[r²SCAN] orthorhombic Rh2AuZn3 (space group Cmmm): shear modulus = 71.2 GPa, Young's modulus = 188 GPa, Poisson ratio = 0.32, density = 11.9 g/cm³, hydrostatic bulk modulus = 176 GPa, universal anisotropy index = 0.62
[ensemble Monte Carlo (on r2SCAN's valleys corrected by HSE06)] tetragonal Zn2GeS4 (space group I-4), bands: hse06, direction: fastest, kelvin: 300, field: 100, length: 50: maximum drift velocity of electrons = 1.06 10⁷ cm/s, field at which electrons reach 90% of their maximum velocity = 67 kV/cm, fall of the electrons' velocity between the field of its maximum and twice that field = 9 %, drift velocity of electrons at 100 kV/cm = 1.04 10⁷ cm/s, mean energy of electrons at 100 kV/cm = 0.134 eV, mean velocity of electrons over their first 50 nm at 100 kV/cm = 1.102 10⁷ cm/s
[r²SCAN] orthorhombic SrMg2Cu (space group Cmcm): permittivity at 633 nm (ε1) = -2.8, permittivity at 633 nm (ε2) = 14
[r²SCAN] CaSn2Ge (space group P4/mmm): width of hyperbolic range = 0.00 eV, mean interband ε2 from 800 to 2500 nm = 90
[r²SCAN] monoclinic CuPdP2O7 (space group C2/c), 300 K: lattice thermal conductivity = 5.1 W/(m K), isotopically pure lattice thermal conductivity = 5.1 W/(m K), lattice thermal conductivity in 100 nm grains = 3.5 W/(m K), lattice thermal diffusivity = 2.3 mm²/s, isochoric heat capacity = 2.22 MJ/(m³ K), heat capacity weighted anharmonic linewidth percent of frequency = 1.6
[GGA-PBEsol] orthorhombic Ti2NbNi3 (space group Amm2): density = 7.563 g/cm³, mean distance to the nearest neighbour = 2.527 Å, lattice constant a = 4.296 Å, lattice constant b = 2.655 Å, lattice constant c = 14.04 Å, mean distance from the Ni site to its 12 nearest neighbours = 2.617 Å
[r²SCAN] monoclinic Ba7AgAu4 (space group Cm): states at Fermi level with spin-orbit coupling = 0.67 per eV per atom
[r2SCAN+DMFT at 600 K with a fixed double counting, paramagnetic] trigonal Ti6Fe7Zn5 (space group P-3m1): paramagnet's gap by DMFT = 0.0 eV, largest instantaneous local moment along one axis by DMFT = 1.94 μB, paramagnet's largest lasting local moment along one axis by DMFT = 0.76 μB